formula	space group	method	Re εr at 633 nm wavelength	imaginary relative permittivity (2nk) at 633 nm
Ca₃Mg₄	P6₃/m	r2SCAN meta-GGA	-13	6.2
Er₃Cu₄Sn₄	C2/m	r2SCAN meta-GGA	6.8	18